DFT results

When LuSI (Pmmn) is calculated with r²SCAN+rVV10, the E_form is -2.00 eV per atom.

We ran r2SCAN on Mn₅Co₆Ga (Cmmm, orthorhombic) and found that its E_form is -0.18 eV per atom.

When Ta3SiC (Cmcm) is calculated with r2SCAN, the E_form is -0.68 eV per atom.

We ran r²SCAN+rVV10 on Ba₂AuO₂F (R3̄m, rhombohedral) (remark: doubtful: it relaxed to a cell whose proportions differ from the given one's by over 8%) and found that its E_form is -2.54 eV per atom.